Simulation summary

BiRhTiO6 (space group P312, No. 149) / DFT (r2SCAN) / √⟨u²⟩ per Cartesian component for Bi at 298 K: 0.069 Å / √⟨u²⟩ per Cartesian component for Rh at 298 K: 0.060 Å / √⟨u²⟩ per Cartesian component for Ti at 298 K: 0.081 Å / √⟨u²⟩ per Cartesian component for O at 298 K: 0.083 Å
P-3m1 magnesium iodide (01-11) with a Cmcm Pd3Te2 (010) overlayer / r2SCAN+rVV10 / closest atomic contact across the interface: 2.73 Å / potential step due to the interface dipole: 0.145 eV